Simulation summary

r²SCAN predicts that cubic NaMoTl2F6 in Fm-3m (ε_biax = +2% in the (111) plane, all other strains zero) (remark: without LO-TO splitting) has a highest Γ-point phonon frequency of 514 1/cm.

r2SCAN+rVV10 gives monoclinic Ag2MoO2F4 in C2/m (remark: has imaginary modes; without LO-TO splitting) a highest Γ-point phonon frequency of 866 1/cm.